r2SCAN+U run on Cr4O7 (space group P-1, #2) finished: net spin moment = 0.91 μ_B/atom
r2SCAN+rVV10 run on Fr2LiYbI6 (space group Fm-3m, #225) finished: net spin moment = 0.09 μ_B/atom
r2SCAN run on YAuGa (space group Pnma, #62) finished: net spin moment = 0.00 μ_B/atom
r2SCAN run on YScH2O2 (space group I-42d, #122) finished: net spin moment = 0.00 μ_B/atom
PBEsol+SOC run on CrCu2Pd (space group Fm-3m, #225) (remark: not the ground state) finished: net spin moment = 0.99 μ_B/atom
PBEsol run on bismuth copper oxytelluride (space group P4/nmm, #129) finished: net spin moment = 0.00 μ_B/atom
r2SCAN run on yttrium hypocarbide electride finished: net spin moment = 0.10 μ_B/atom
r2SCAN run on Hf2Re4Si5 (space group Ibam, #72) finished: net spin moment = 0.00 μ_B/atom